First-principles data

We ran DFT-LDA on HgGa4Bi4Se (R3m) and found that its theoretical band gap E_g is 0.00 eV.

When Ag2Te3 (Immm) is calculated with DFT (PBEsol) (remark: without LO-TO splitting), the highest-frequency Γ mode without LO–TO splitting is 157 cm^-1.

We ran r²SCAN+rVV10 on BaAg2SnSe2S2 (C2) (temperature: 300 K) and found that its lattice contribution to the thermal conductivity parallel to a is 0.57 W/(m·K), its lattice contribution to the b-axis thermal conductivity is 0.48 W/(m·K) and its κ_lat (c axis) is 0.77 W/(m·K).

We ran DFT (r2SCAN) on Hf4NiIr (I422) and found that its η of the EFG at Hf is 0.90 and its electric field gradient (EFG) V_zz at nickel nuclei is -0.03 ×10²¹ V/m².